First-principles data

[r2SCAN+rVV10 with HSE06 band edges] tetragonal ordered CdTe0.5Se0.5 (I-42d, no. 122), Se-on-Cd antisite (remark: further charges may be stable): unpaired electrons (charge +2) = 0.00, unpaired electrons (charge +1) = 1, unpaired electrons (charge 0) = 0.00, unpaired electrons (charge -2) = 0.00
[r2SCAN+rVV10 with HSE06 band edges] Sc3In3ZrSe8 (R-3m), In on Sc's site: unpaired electrons (charge 0) = 0.00, unpaired electrons (charge -1) = 1
[r2SCAN with HSE06 band edges] rhombohedral BaO3Si (R-3m, no. 166), Ba-site vacancy, multiplicity 6, Wyckoff letter c, fractional position 0, 0, 0.21: unpaired electrons (charge -1) = 1, unpaired electrons (charge -2) = 0.00
[r2SCAN with HSE06 band edges] ZnSnF6 (R-3), F vacancy: unpaired electrons (charge +1) = 0.00, unpaired electrons (charge 0) = 1, unpaired electrons (charge -1) = 0.00
[r2SCAN with HSE06 band edges] tetragonal GeS2 (I-42d, no. 122), substitutional N impurity at the S site: unpaired electrons (charge +3) = 0.00, unpaired electrons (charge +1) = 0.00, unpaired electrons (charge 0) = 1, unpaired electrons (charge -1) = 0.00
[r2SCAN with HSE06 band edges] orthorhombic Ga3LaO7Sr (Cmm2, no. 35), substitutional F impurity at the O site, Wyckoff 4d, x = 0.15, y = 0, z = 0.81: unpaired electrons (charge +1) = 0.00, unpaired electrons (charge 0) = 1, unpaired electrons (charge -1) = 0.00
[r2SCAN with HSE06 band edges] monoclinic O4SnTi (Cm, no. 8), substitutional Al impurity at the Sn site, 2a (0.68, 0, 0.15): unpaired electrons (charge +1) = 0.00, unpaired electrons (charge 0) = 1, unpaired electrons (charge -1) = 0.00
[r2SCAN with HSE06 band edges] Zn4P6N12S (I-43m), interstitial S: unpaired electrons (charge +2) = 2, unpaired electrons (charge +1) = 1, unpaired electrons (charge 0) = 0.00, unpaired electrons (charge -1) = 1, unpaired electrons (charge -2) = 0.00
[r2SCAN+rVV10 with HSE06 band edges] zincblende MgTe, substitutional Fe impurity at the Mg site: unpaired electrons (charge +1) = 5, unpaired electrons (charge 0) = 4, unpaired electrons (charge -1) = 3
[r2SCAN with HSE06 band edges] perovskite KMgF3 (Pm-3m), Ba on K's site (remark: further charges may be stable): unpaired electrons (charge +1) = 0.00, unpaired electrons (charge 0) = 1
[r2SCAN+rVV10 with HSE06 band edges] monoclinic N2PtS2 (C2/m, no. 12), Pt-site vacancy (remark: further charges may be stable): unpaired electrons (charge +1) = 1, unpaired electrons (charge 0) = 0.00, unpaired electrons (charge -1) = 1, unpaired electrons (charge -2) = 0.00
[r2SCAN+rVV10 with HSE06 band edges] chalcopyrite AgInSe2, substitutional Mn impurity at the In site (remark: further charges may be stable): unpaired electrons (charge 0) = 4, unpaired electrons (charge -1) = 5
[r2SCAN with HSE06 band edges] rhombohedral Ga3O7V (R3m, no. 160), O-site vacancy, Wyckoff position 9b at (0.2, 0.8, 0.77) (remark: further charges may be stable; The perfect crystal gains by a distortion that a defect or a carrier set off in another calculation, so it is probably unstable at 0 K, and these numbers are for the undistorted form): unpaired electrons (charge +2) = 0.00, unpaired electrons (charge +1) = 1, unpaired electrons (charge 0) = 0.00
[r2SCAN with HSE06 band edges] wurtzite BeTe (P63mc), interstitial Cu: unpaired electrons (charge +1) = 0.00, unpaired electrons (charge 0) = 1, unpaired electrons (charge -1) = 0.00
[r2SCAN with HSE06 band edges] rhombohedral AgO3Ta (R-3c, no. 167), substitutional W impurity at the Ta site (remark: further charges may be stable): unpaired electrons (charge +1) = 0.00, unpaired electrons (charge 0) = 1, unpaired electrons (charge -2) = 3
[r2SCAN with HSE06 band edges] chalcopyrite CdGeP2 (I-42d), Cd vacancy: unpaired electrons (charge +2) = 0.00, unpaired electrons (charge +1) = 1, unpaired electrons (charge 0) = 0.00, unpaired electrons (charge -2) = 0.00